Computed values

formula  space group  functional  unit cell volume [Å³]  number of formula units Z  volume per atom [Å³]
I$_{5}$InSi  No. 13  r2SCAN+rVV10  1371  4  48.96